{"formula": "SrSi6N8", "sg": "Imm2", "xc": "first-order quasi-harmonic phonons in HSE06 (with r²SCAN's k-mesh correction)", "orientationally averaged CLTE at room temperature calculated with HSE06 [ppm/°C]": 3.2, "mean α_L (HSE06, 300–1000 K) [ppm/°C]": 4.6, "average Grüneisen parameter at room temperature (HSE06)": 0.74, "thermal pressure coefficient γ_V at room temperature calculated with HSE06 [MPa/K]": 1.51, "HSE06 bulk modulus (Reuss average) at room temperature [GPa]": 154.8, "heat capacity at constant pressure at 300 K by HSE06 [J/(mol K)]": 218}
{"formula": "Nb3S2", "sg": "I4/mmm", "xc": "first-order quasi-harmonic phonons in HSE06+D3 (with r²SCAN's k-mesh correction)", "remark": "relaxed again to a c axis 7% shorter than its try's", "orientationally averaged CLTE at room temperature calculated with HSE06 [ppm/°C]": 8.35, "mean α_L (HSE06, 300–1000 K) [ppm/°C]": 9.0, "average Grüneisen parameter at room temperature (HSE06)": 1.60, "thermal pressure coefficient γ_V at room temperature calculated with HSE06 [MPa/K]": 3.85, "heat capacity at constant pressure at 300 K by HSE06 [J/(mol K)]": 114.0}